- In3AlAs3P in P3m1: PBEsol unit cell volume (8 atoms) 208.9 Å³
- manganese phosphorus trisulfide in C2/m: rev-vdW-DF2 unit cell volume (Z = 4) 398.6 Å³
- body-centered tetragonal indium: PBE unit cell volume 55.94 Å³, number of atoms in the cell 2
- ordered Ta0.8Nb0.2 in I4/m: PBEsol unit cell volume (10 atoms) 176.4 Å³, volume per atom 17.64 Å³
- W4AlSe8 in F-43m: PET-MAD-S 1.6 (machine-learned potential) unit cell volume 1070 Å³, number of formula units Z 4, volume per atom 20.58 Å³
- ordered ZnSe0.5Te0.5 in R3m: LDA unit cell volume (hexagonal axes, 12 atoms) 294.7 Å³
- Sn2Ge2S3Se in Cm: SevenNet-l3i5 (machine-learned potential) (remark: doubtful: it relaxed to a cell whose proportions differ from the given one's by over 8%) unit cell volume (16 atoms) 395.8 Å³, volume per atom 24.73 Å³
- Hg2Zn2S3Se in P3m1: WC unit cell volume 184.5 Å³, number of atoms in the cell 8, volume per atom 23.06 Å³
- Zn3Ga3Sb2AsS3 in Cm: PET-OMat-S (machine-learned potential) unit cell volume (Z = 2) 581.7 Å³
- Ce4Mo4Al7C3 in P-1: r2SCAN unit cell volume (18 atoms) 310.9 Å³
- CsRbH2Br4 in I422: PET-OMat-S (machine-learned potential) unit cell volume 558.8 Å³, number of formula units Z 2, volume per atom 34.92 Å³
- Mn3Sn2 in Pnma: PET-OMat-S (machine-learned potential) unit cell volume (20 atoms) 346.1 Å³, volume per atom 17.30 Å³
- Hf3Pt3GaSn2 in Imm2: r2SCAN unit cell volume 374.2 Å³, number of formula units Z 2
- PtHgIn in R3m: optB88-vdW unit cell volume (hexagonal axes, Z = 3) 208.1 Å³, volume per atom 23.12 Å³
- V4AgCuC2 in P-6m2: WC unit cell volume 94.41 Å³, number of formula units Z 1
- Rb3K3Cd6As4P2 in C2/m: PET-OMat-S (machine-learned potential) unit cell volume 1145 Å³, number of atoms in the cell 36
- SrCo2In2 in I4/mmm: PET-OMat-S (machine-learned potential) unit cell volume (10 atoms) 209.7 Å³
- Mg2NbO2F3 in Pmn2_1: r2SCAN0 unit cell volume 182.2 Å³, number of atoms in the cell 16, volume per atom 11.39 Å³
- Na2Si2Se5 in Cmcm: r2SCAN+rVV10 unit cell volume 1893 Å³, number of formula units Z 8
- GaAlSe2 in P-6m2: rev-vdW-DF2 unit cell volume 200.1 Å³, number of atoms in the cell 8
- MgSn5 in R32: PBEsol unit cell volume (hexagonal axes, 18 atoms) 456.4 Å³, volume per atom 25.36 Å³
- hafnium monocarbide in P6_3/mmc: PBEsol unit cell volume 57.91 Å³, number of atoms in the cell 4
- Mg2ZrGeO6 in R3: MACE-MPA-0 (machine-learned potential) unit cell volume (hexagonal axes) 327.5 Å³, number of atoms in the cell 30, volume per atom 10.92 Å³
- molybdenum diselenide in P6_3mc: r2SCAN+rVV10 unit cell volume 121.7 Å³, number of atoms in the cell 6